Calculated properties

r2SCAN+rVV10 gives HRhS$_2$ (Pmn2$_1$) a unit cell volume (Z = 2) of 125.7 Å³ and a volume per atom of 15.71 Å³.
DFT (r2SCAN) predicts that Bi$_2$WO$_6$ (Aea2) has a unit cell volume of 502.2 Å³ and a number of atoms in the cell of 36.
rev-vdW-DF2 gives ZrSHCl (R3m) a unit cell volume (hexagonal axes) of 200.2 Å³ and a number of atoms in the cell of 12.
hybrid DFT (HSE06) predicts that NdP3O9 (C2221) has a unit cell volume of 708.2 Å³ and a number of formula units Z of 4.
DFT (PBE) predicts that wüstite (FeO) has a unit cell volume (8 atoms) of 78.16 Å³ and a volume per atom of 9.770 Å³.
DFT (r2SCAN) predicts that HfTiW2Mo2 (Imm2) has a unit cell volume of 210.6 Å³ and a number of atoms in the cell of 12.
r2SCAN+D4 predicts that LaAsTe (Pnma) has a unit cell volume of 342.7 Å³ and a number of formula units Z of 4.
hybrid DFT (HSE06) predicts that InAl$_3$P$_4$ (P$\bar{4}$3m) has a unit cell volume (8 atoms) of 173.5 Å³.
r2SCAN+rVV10 gives Ta$_2$NiAl$_3$ (R$\bar{3}$m) a unit cell volume (hexagonal axes) of 261.3 Å³ and a number of atoms in the cell of 18.
PET-OMAD-S (machine-learned potential) gives L12 ScGa$_3$ (Pm$\bar{3}$m) a unit cell volume (Z = 1) of 66.19 Å³.
PBE+D3(BJ) gives Nb$_2$S$_2$TeSe (R3m) a unit cell volume (hexagonal axes, 36 atoms) of 747.7 Å³.
B3LYP predicts that AgPd(IO$_3$)$_3$ (P$\bar{1}$) (remark: it relaxed far from the starting structure) has a unit cell volume (28 atoms) of 512.7 Å³.
DFT-LDA gives Mg$_2$CdZn$_2$Te$_5$ (I$\bar{4}$m2) a unit cell volume (20 atoms) of 615.3 Å³.
r2SCAN+D4 predicts that Lu2HfS5 (C2/m) has a unit cell volume of 384.5 Å³, a number of formula units Z of 2 and a volume per atom of 24.03 Å³.
PET-OMat-S (machine-learned potential) gives KHfAsCl$_2$ (P$\bar{6}$m2) a unit cell volume (Z = 1) of 153.0 Å³ and a volume per atom of 30.60 Å³.
DFT (r2SCAN) predicts that PuMnAl$_2$ (Cmcm) has a unit cell volume of 286.6 Å³ and a number of atoms in the cell of 16.
DFT (r2SCAN) gives Mo$_3$B (Cmcm) a unit cell volume of 210.2 Å³ and a number of atoms in the cell of 16.
DFT (PBEsol) predicts that AgCuGa$_4$ (P4/mmm) has a unit cell volume of 103.6 Å³, a number of atoms in the cell of 6 and a volume per atom of 17.26 Å³.
r2SCAN+rVV10 predicts that Li3InSb2 (I-42d) has a unit cell volume (24 atoms) of 576.7 Å³ and a volume per atom of 24.03 Å³.
r2SCAN+rVV10 predicts that Sn$_4$Sb$_3$ (R$\bar{3}$m) has a unit cell volume (hexagonal axes) of 609.4 Å³, a number of atoms in the cell of 21 and a volume per atom of 29.02 Å³.
PET-OMat-S (machine-learned potential) gives CsN$_3$ (P4/mmm) a unit cell volume of 95.36 Å³ and a number of formula units Z of 1.
DFT (r2SCAN) gives ReOs$_6$ (P6$_3$/m) a unit cell volume of 197.3 Å³ and a number of atoms in the cell of 14.
DFT (PBEsol) gives Ga$_2$Te$_5$ (I4/m) a unit cell volume of 420.4 Å³, a number of atoms in the cell of 14 and a volume per atom of 30.03 Å³.
r2SCAN+D3(BJ) gives LiAgGa2Se4 (I-4) a unit cell volume of 378.2 Å³ and a number of formula units Z of 2.
DFT-LDA gives hexagonal InGaO$_3$ a unit cell volume of 112.7 Å³ and a number of formula units Z of 2.
DFT (r2SCAN) gives Mn2TiO6 (P42/mnm) a unit cell volume of 172.6 Å³, a number of atoms in the cell of 18 and a volume per atom of 9.590 Å³.
DFT (PBE) predicts that LaMgAg$_2$ (Fm$\bar{3}$m) has a unit cell volume of 384.5 Å³ and a number of formula units Z of 4.
MACE-MPA-0+D3(BJ) (machine-learned potential) predicts that Sr$_2$Li$_2$HfSe$_5$ (C2/m) has a unit cell volume of 471.0 Å³ and a number of atoms in the cell of 20.
SCAN gives CuAg$_2$InTiSe$_4$ (P$\bar{4}$2m) a unit cell volume of 237.6 Å³ and a number of atoms in the cell of 9.
PBE+U gives EuSmCo10 (Pmmm) a unit cell volume of 170.9 Å³, a number of formula units Z of 1 and a volume per atom of 14.24 Å³.
DFT (r2SCAN) predicts that CaZnO$_2$ (Pna2$_1$) has a unit cell volume of 226.2 Å³ and a number of atoms in the cell of 16.
DFT (r2SCAN) predicts that CsRb$_3$Na$_8$ (P3m1) has a unit cell volume of 656.9 Å³, a number of atoms in the cell of 12 and a volume per atom of 54.74 Å³.